Calculations on Al9Fe3Y (C2/m) with r2SCAN meta-GGA yield an elastic constant C11 of 242 GPa, an elastic constant C12 of 44.2 GPa, an elastic constant C13 of 46.7 GPa, an elastic constant C22 of 219 GPa, an elastic constant C23 of 66.6 GPa and an elastic constant C33 of 228 GPa.

With r2SCAN+rVV10 and r2SCAN, we obtain for Mg2CdTe3 (Cc) an elastic constant C11 of 61.0 GPa, an elastic constant C12 of 30.9 GPa, an elastic constant C13 of 27.4 GPa, an elastic constant C22 of 61.1 GPa, an elastic constant C23 of 27.4 GPa and an elastic constant C33 of 65.0 GPa.

With r2SCAN meta-GGA, we obtain for Ru2Rh3 (C2/m) an elastic constant C11 of 545 GPa, an elastic constant C12 of 210 GPa, an elastic constant C13 of 155 GPa, an elastic constant C22 of 498 GPa, an elastic constant C23 of 208 GPa and an elastic constant C33 of 542 GPa.

Calculations on SrVF5 (C2/c) with r2SCAN+U yield an elastic constant C11 of 154 GPa, an elastic constant C12 of 23.9 GPa, an elastic constant C13 of 53.6 GPa, an elastic constant C22 of 122 GPa, an elastic constant C23 of 52.1 GPa and an elastic constant C33 of 102 GPa.

With r2SCAN meta-GGA, we obtain for Ag2Sr2Ge (C2/c) an elastic constant C44 of 24.6 GPa, an elastic constant C55 of 25.8 GPa, an elastic constant C66 of 17.0 GPa, an elastic constant C15 of -6.3 GPa, an elastic constant C25 of 6.8 GPa and an elastic constant C35 of -7.3 GPa.

With r2SCAN meta-GGA, we obtain for raspite-type WPbO4 an elastic constant C46 of 4.3 GPa.

Calculations on Sc6AsP2Te3 (C2/m) with r2SCAN meta-GGA yield an elastic constant C11 of 153 GPa, an elastic constant C12 of 40.4 GPa, an elastic constant C13 of 51.5 GPa, an elastic constant C22 of 153 GPa, an elastic constant C23 of 51.5 GPa and an elastic constant C33 of 142 GPa.

With r2SCAN+U, we obtain for MgTi23O40 (Cm) an elastic constant C46 of 1.6 GPa.

With r2SCAN+rVV10, we obtain for C11H12CoN2O4 (P-1) an elastic constant C45 of -1.3 GPa, an elastic constant C46 of 0.6 GPa and an elastic constant C56 of -5.1 GPa.

Calculations on SnTiS3 (Pnma) with r2SCAN+rVV10 yield an elastic constant C11 of 43.6 GPa, an elastic constant C12 of 24.6 GPa, an elastic constant C13 of 23.6 GPa, an elastic constant C22 of 119 GPa, an elastic constant C23 of 15.9 GPa and an elastic constant C33 of 51.6 GPa.

With r2SCAN meta-GGA, we obtain for Co3Mn (Immm) an elastic constant C44 of 64.1 GPa, an elastic constant C55 of 150 GPa and an elastic constant C66 of 144 GPa.

With r2SCAN meta-GGA, we obtain for SnTi3B (P63/mmc) an elastic constant C11 of 249 GPa, an elastic constant C12 of 58.4 GPa, an elastic constant C13 of 72.3 GPa, an elastic constant C33 of 247 GPa and an elastic constant C44 of 85.1 GPa.

Calculations on Ga2MnSe3S (P1) with r2SCAN meta-GGA yield an elastic constant C45 of -0.2 GPa, an elastic constant C46 of 0.1 GPa and an elastic constant C56 of 0.7 GPa.

With r2SCAN meta-GGA, we obtain for In2Ag2SiS6 (Cc) an elastic constant C46 of -3.5 GPa.

With r2SCAN meta-GGA, we obtain for CoCr2P3 (Pm) an elastic constant C44 of 109 GPa, an elastic constant C55 of 147 GPa, an elastic constant C66 of 137 GPa, an elastic constant C15 of -2.3 GPa, an elastic constant C25 of -9.6 GPa and an elastic constant C35 of -3.7 GPa.

With r2SCAN meta-GGA, we obtain for GaBaSi (P-6m2) an elastic constant C11 of 124 GPa, an elastic constant C12 of 26.5 GPa, an elastic constant C13 of 24.0 GPa, an elastic constant C33 of 93.0 GPa and an elastic constant C44 of 40.6 GPa.